Simulation summary

SeS [P3221] was studied in r2SCAN+D4, where its net spin moment equals 0.0 Bohr magnetons per atom. Within r2SCAN+rVV10, chalcopyrite magnesium silicon phosphide [I-42d] is found to have a net spin moment of 0.0 Bohr magnetons per atom. Li2Tl2NiF6 [R-3m] was studied in r2SCAN+U, where its net spin moment equals 0.0 Bohr magnetons per atom.